Computed values

crystal; space group; method; result; measured
monoclinic RbPr(CO3)2; C2/c; r2SCAN; "electron density-of-states effective mass 1.4 m_e; effective density of states at the conduction band edge at 300 K 4e+19 per cm³; energy of the next conduction band above the lowest one 0.26 eV; hole mass 6.1 m_e; hole density-of-states effective mass 8.6 m_e; VB effective density of states at 300 K 6.3e+20 per cm³"; -
Ca6PtO8; Fm-3m; r2SCAN; "electron density-of-states effective mass 1.7 m_e; effective density of states at the conduction band edge at 300 K 5.4e+19 per cm³; energy of the next conduction band above the lowest one 0.84 eV; hole mass 2.6 m_e; hole density-of-states effective mass 11 m_e; VB effective density of states at 300 K 9.3e+20 per cm³"; -
trigonal YH2Br; P-3m1; r²SCAN+rVV10; "electron density-of-states effective mass 2.2 m_e; effective density of states at the conduction band edge at 300 K 8e+19 per cm³; energy of the next conduction band above the lowest one 0.47 eV; hole mass 0.29 m_e; hole density-of-states effective mass 0.70 m_e; VB effective density of states at 300 K 1.5e+19 per cm³"; -
monoclinic Rb2Cd3Cl8; C2/m; r²SCAN+rVV10; "electron density-of-states effective mass 0.47 m_e; effective density of states at the conduction band edge at 300 K 8e+18 per cm³; energy of the next conduction band above the lowest one 1.25 eV; hole mass 14 m_e; hole density-of-states effective mass 11 m_e; VB effective density of states at 300 K 9.2e+20 per cm³"; -
monoclinic Ba2CoBr6; P21/c; r²SCAN+U+rVV10; "electron density-of-states effective mass 24 m_e; effective density of states at the conduction band edge at 300 K 2.9e+21 per cm³; energy of the next same-spin conduction band above the lowest conduction band 0.47 eV; hole mass 18 m_e; hole density-of-states effective mass 13 m_e; VB effective density of states at 300 K 1.1e+21 per cm³"; -
orthorhombic NbSbO4; Pnna; r2SCAN; "electron density-of-states effective mass 2.9 m_e; effective density of states at the conduction band edge at 300 K 1.3e+20 per cm³; energy of the next conduction band above the lowest one 0.00 eV; hole mass 3.0 m_e; hole density-of-states effective mass 4.8 m_e; VB effective density of states at 300 K 2.7e+20 per cm³"; -
CsB9H14; P-1; r2SCAN; "electron density-of-states effective mass 5.1 m_e; effective density of states at the conduction band edge at 300 K 2.9e+20 per cm³; energy of the next conduction band above the lowest one 0.00 eV; hole mass 11 m_e; hole density-of-states effective mass 11 m_e; VB effective density of states at 300 K 8.7e+20 per cm³"; -
tetragonal strontium orthostannate; P42/ncm; r2SCAN; "electron density-of-states effective mass 0.40 m_e; effective density of states at the conduction band edge at 300 K 6.5e+18 per cm³; energy of the next conduction band above the lowest one 0.54 eV; hole mass 5.1 m_e; hole density-of-states effective mass 5.5 m_e; VB effective density of states at 300 K 3.3e+20 per cm³"; -
monoclinic CsSBr2; C2; r²SCAN+rVV10; "electron density-of-states effective mass 5.5 m_e; effective density of states at the conduction band edge at 300 K 3.3e+20 per cm³; energy of the next conduction band above the lowest one 0.34 eV; hole mass 2.6 m_e; hole density-of-states effective mass 3.0 m_e; VB effective density of states at 300 K 1.3e+20 per cm³"; -
orthorhombic scandium phosphate; Cmcm; r2SCAN; "electron density-of-states effective mass 1.5 m_e; effective density of states at the conduction band edge at 300 K 4.5e+19 per cm³; energy of the next conduction band above the lowest one 0.84 eV; hole mass 2.1 m_e; hole density-of-states effective mass 5.6 m_e; VB effective density of states at 300 K 3.4e+20 per cm³"; -
Ba2BiRuO6; Fm-3m; r2SCAN; "electron density-of-states effective mass 3.8 m_e; effective density of states at the conduction band edge at 300 K 1.8e+20 per cm³; energy of the next same-spin conduction band above the lowest conduction band 0.05 eV; hole mass 0.25 m_e; hole density-of-states effective mass 0.53 m_e; VB effective density of states at 300 K 9.6e+18 per cm³"; -
orthorhombic niobium pyrophosphate; Pca21; r2SCAN; "electron density-of-states effective mass 2.1 m_e; effective density of states at the conduction band edge at 300 K 7.8e+19 per cm³; energy of the next same-spin conduction band above the lowest conduction band 0.00 eV; exchange splitting between the conduction band minima of the two spin channels 0.48 eV; hole mass 7.3 m_e; hole density-of-states effective mass 3.8 m_e"; -
tetragonal C8H24N2O4S; P42/nmc; r²SCAN+rVV10; "electron density-of-states effective mass 0.97 m_e; effective density of states at the conduction band edge at 300 K 2.4e+19 per cm³; energy of the next conduction band above the lowest one 0.38 eV; hole mass 37 m_e; hole density-of-states effective mass 24 m_e; VB effective density of states at 300 K 3e+21 per cm³"; -
monoclinic NaLi2Fe(CO3)(PO4); P21; r²SCAN+U; "electron density-of-states effective mass 25 m_e; effective density of states at the conduction band edge at 300 K 3.1e+21 per cm³; energy of the next same-spin conduction band above the lowest conduction band 0.00 eV; hole mass 13 m_e; hole density-of-states effective mass 14 m_e; VB effective density of states at 300 K 1.4e+21 per cm³"; -
BaS; P63/mmc; r²SCAN+rVV10; "electron density-of-states effective mass 1.4 m_e; effective density of states at the conduction band edge at 300 K 4e+19 per cm³; energy of the next conduction band above the lowest one 1.94 eV; hole mass 0.59 m_e; hole density-of-states effective mass 0.81 m_e; VB effective density of states at 300 K 1.8e+19 per cm³"; -
Ca2SnSe4; Cmmm; r²SCAN+rVV10; "electron density-of-states effective mass 0.36 m_e; effective density of states at the conduction band edge at 300 K 5.4e+18 per cm³; energy of the next conduction band above the lowest one 2.27 eV; hole mass 0.59 m_e; hole density-of-states effective mass 0.76 m_e; VB effective density of states at 300 K 1.7e+19 per cm³"; -
monoclinic PbCuPuS3; P21/m; r2SCAN; "electron density-of-states effective mass 3.8 m_e; effective density of states at the conduction band edge at 300 K 1.9e+20 per cm³; energy of the next same-spin conduction band above the lowest conduction band 0.00 eV; exchange splitting between the conduction band minima of the two spin channels 0.78 eV; hole mass 2.5 m_e; hole density-of-states effective mass 2.1 m_e"; -
Rb2AgSc3F12; R-3m; r2SCAN; "electron density-of-states effective mass 0.73 m_e; effective density of states at the conduction band edge at 300 K 1.6e+19 per cm³; energy of the next conduction band above the lowest one 0.44 eV; hole mass 27 m_e; hole density-of-states effective mass 25 m_e; VB effective density of states at 300 K 3.1e+21 per cm³"; -
monoclinic Na2ThSnTe4; P2/m; r²SCAN+rVV10; "electron density-of-states effective mass 1.2 m_e; effective density of states at the conduction band edge at 300 K 3.1e+19 per cm³; energy of the next conduction band above the lowest one 0.60 eV; hole mass 0.67 m_e; hole density-of-states effective mass 2.1 m_e; VB effective density of states at 300 K 7.6e+19 per cm³"; -
monoclinic BaCu2F6; P21/m; r2SCAN; "electron density-of-states effective mass 20 m_e; effective density of states at the conduction band edge at 300 K 2.2e+21 per cm³; energy of the next same-spin conduction band above the lowest conduction band 0.00 eV; hole density-of-states effective mass 23 m_e; VB effective density of states at 300 K 2.8e+21 per cm³; energy offset ΔE to the next same-spin valence band 0.00 eV"; -
triclinic C16H15NO; P1; r²SCAN+rVV10; "electron density-of-states effective mass 2.9 m_e; effective density of states at the conduction band edge at 300 K 1.2e+20 per cm³; energy of the next conduction band above the lowest one 0.04 eV; hole mass 4.0 m_e; hole density-of-states effective mass 6.2 m_e; VB effective density of states at 300 K 3.9e+20 per cm³"; -
RbCuS; Pnma; r²SCAN+rVV10; "electron density-of-states effective mass 0.83 m_e; effective density of states at the conduction band edge at 300 K 1.9e+19 per cm³; energy of the next conduction band above the lowest one 0.07 eV; hole mass 1.0 m_e; hole density-of-states effective mass 5.4 m_e; VB effective density of states at 300 K 3.2e+20 per cm³"; -
triclinic SrIn2CrF8; P-1; r²SCAN+U; "electron density-of-states effective mass 0.55 m_e; effective density of states at the conduction band edge at 300 K 1e+19 per cm³; energy of the next same-spin conduction band above the lowest conduction band 1.34 eV; exchange splitting between the conduction band minima of the two spin channels 0.05 eV; hole mass 22 m_e; hole density-of-states effective mass 9.0 m_e"; -
cubic Fr2NiH6; Fm-3m; r2SCAN; "electron density-of-states effective mass 3.1 m_e; effective density of states at the conduction band edge at 300 K 1.3e+20 per cm³; energy of the next conduction band above the lowest one 1.13 eV; ΔE(VB1–VB2) 0.00 eV"; -
Ca2Ti2SnO8; C2/m; r2SCAN; "electron density-of-states effective mass 4.9 m_e; effective density of states at the conduction band edge at 300 K 2.7e+20 per cm³; energy of the next conduction band above the lowest one 0.17 eV; hole mass 4.2 m_e; hole density-of-states effective mass 9.2 m_e; VB effective density of states at 300 K 7e+20 per cm³"; -
orthorhombic Ba2V2TeO10; Pbca; r2SCAN; "electron density-of-states effective mass 9.9 m_e; effective density of states at the conduction band edge at 300 K 7.8e+20 per cm³; energy of the next conduction band above the lowest one 0.00 eV; hole mass 8.7 m_e; hole density-of-states effective mass 12 m_e; VB effective density of states at 300 K 1.1e+21 per cm³"; -
hexagonal lead selenide; P63/mmc; r²SCAN+rVV10; "electron density-of-states effective mass 0.30 m_e; effective density of states at the conduction band edge at 300 K 4.2e+18 per cm³; energy of the next conduction band above the lowest one 1.57 eV; hole mass 0.20 m_e; hole density-of-states effective mass 0.19 m_e; VB effective density of states at 300 K 2e+18 per cm³"; PbSe (halite, Fm-3m): hole mass = 0.34 m_e
tetragonal Cs2PdI6; I4/mmm; r²SCAN+rVV10; "electron density-of-states effective mass 0.37 m_e; effective density of states at the conduction band edge at 300 K 5.6e+18 per cm³; energy of the next conduction band above the lowest one 0.83 eV; hole mass 1.2 m_e; hole density-of-states effective mass 3.2 m_e; VB effective density of states at 300 K 1.4e+20 per cm³"; -
triclinic K2CoSi3O8; P1; r²SCAN+U; "electron density-of-states effective mass 0.31 m_e; effective density of states at the conduction band edge at 300 K 4.3e+18 per cm³; energy of the next same-spin conduction band above the lowest conduction band 2.96 eV; exchange splitting between the conduction band minima of the two spin channels 0.11 eV; hole mass 47 m_e; hole density-of-states effective mass 14 m_e"; -
triclinic C10H12CuN8O; P-1; r²SCAN+rVV10; "electron density-of-states effective mass 20 m_e; effective density of states at the conduction band edge at 300 K 2.3e+21 per cm³; energy of the next same-spin conduction band above the lowest conduction band 1.18 eV; hole density-of-states effective mass 19 m_e; VB effective density of states at 300 K 2e+21 per cm³; energy offset ΔE to the next same-spin valence band 0.22 eV"; -
CaPt3O6; Cmmm; r2SCAN; "electron density-of-states effective mass 3.0 m_e; effective density of states at the conduction band edge at 300 K 1.3e+20 per cm³; energy of the next conduction band above the lowest one 0.16 eV; hole mass 0.89 m_e; hole density-of-states effective mass 5.3 m_e; VB effective density of states at 300 K 3.1e+20 per cm³"; -
Tl3Co2PaO6; C2/m; r²SCAN+U; "electron density-of-states effective mass 1.3 m_e; effective density of states at the conduction band edge at 300 K 3.9e+19 per cm³; energy of the next same-spin conduction band above the lowest conduction band 0.17 eV; hole mass 1.3 m_e; hole density-of-states effective mass 1.8 m_e; VB effective density of states at 300 K 6.2e+19 per cm³"; -